DFT results

| Crystal | Symmetry | Functional | Result |
|---|---|---|---|
| Nb2CAs MAX phase | No. 194 | r2SCAN | cell volume 115.0 Å³; number of formula units Z 2; volume per atom 14.37 Å³ |
| orthorhombic Ru3WO8 | No. 71 | r2SCAN | cell volume 257.5 Å³; number of formula units Z 2 |
| CuAlTe2 | I-42d | PBE+D3(BJ) | cell volume (Z = 4) 431.1 Å³ |
| ε-Ti2N | P42/mnm | SCAN | cell volume (Z = 2) 73.79 Å³; volume per atom 12.30 Å³ |
| Ca2Rh5ZnAs2 | P4/mbm | r2SCAN | cell volume (Z = 2) 328.8 Å³ |
| orthorhombic Cr2Si | No. 62 | r2SCAN+rVV10 | cell volume (Z = 4) 157.6 Å³ |
| monoclinic Ru2IrO7 | No. 14 | r2SCAN+rVV10 | cell volume 424.4 Å³; number of formula units Z 4; volume per atom 10.61 Å³ |
| hexagonal KZnP | No. 194 | r2SCAN+rVV10 | cell volume (6 atoms) 142.4 Å³ |
| rutile CrO2 | - | RPBE | cell volume 59.22 Å³; number of formula units Z 2 |
| BaRhIrSi2 | I-4m2 | SG4 | cell volume 194.2 Å³; number of formula units Z 2 |
| rhombohedral Bi3InSe3Te3 | No. 160 | r2SCAN+D3(BJ) | cell volume (hexagonal axes, Z = 3) 931.7 Å³ |
| Ca3TiOS4 | P-1 | r2SCAN | cell volume 1469 Å³; number of atoms in the cell 72 |
| Cu2RhTi3 | P4/mmm | PBEsol | cell volume (6 atoms) 84.68 Å³ |
| tetragonal BaRu2AsP | No. 107 | LDA | cell volume 196.2 Å³; number of formula units Z 2; volume per atom 19.62 Å³ |
| tellurantimony (Sb2Te3) | - | r2SCAN | cell volume (hexagonal axes, 15 atoms) 521.4 Å³ |
| orthorhombic MgGa5 | No. 65 | r2SCAN | cell volume 214.6 Å³; number of formula units Z 2 |